| Compound | Symmetry | Functional | Result |
|---|---|---|---|
| Cd4Se3Te | P4/mmm, No. 123 | rev-vdW-DF2 | unit cell volume 195.8 Å³; number of formula units Z 1 |
| LaAu4Pd | F-43m, No. 216 | revTPSS | volume of the conventional unit cell 466.4 Å³; number of atoms in the cell 24; volume per atom 19.43 Å³ |